Calculated properties

1. InGaNSb [Pmn21]: DFT-PBEsol lowest q = 0 optical phonon frequency ν_opt (minus sign if imaginary) 42.29 cm-1
2. YScAu4Ga2 [R-3m, no. 166]: DFT-r2SCAN CIELAB lightness L* 84, CIELAB a* (+ red, − green) 2, CIE b* 12, CIELAB chroma 12
3. orthorhombic MgTi2O5(001) covered by orthorhombic SiS2(100): r²SCAN+rVV10 work of separation (WoS) 0.18 J m⁻², minimum interfacial distance 2.80 Å, interface dipole potential -0.27 eV
4. LaYbS3 [Pnma, no. 62]: DFT-r2SCAN shortest Yb–S bond length 2.65 Å, shortest La–S bond length 2.89 Å
5. Ca2PtInGaAs3 (20-23) [P-6m2, no. 187]: r²SCAN+rVV10 γ_surf 1.00 J m⁻²
6. BaSrIn2 [Fm-3m, no. 225]: DFT-r2SCAN wavelength of the dip in R(λ) 690 nm, reflectance at the dip 57 %
7. Cd3AsBrCl2 [Pm, no. 6]: r²SCAN+rVV10 shortest Cd–Cl bond length 2.48 Å, shortest Cd–As bond length 2.53 Å, shortest Cd–Br bond length 2.70 Å
8. Nb2MoAu [Fm-3m]: BEEF-vdW lowest q = 0 optical phonon frequency ν_opt (minus sign if imaginary) 120.6 cm-1